DFT results

PbFCl-type strontium chlorofluoride was studied in LAK, where its unit cell volume (6 atoms) equals 120.1 Å³ and its volume per atom equals 20.01 Å³.

AgRa$_{2}$ReO$_{6}$ (space group Fm$\bar{3}$m) was studied in DFT-PBEsol, where its unit cell volume equals 609.9 Å³, its number of formula units Z equals 4 and its volume per atom equals 15.25 Å³.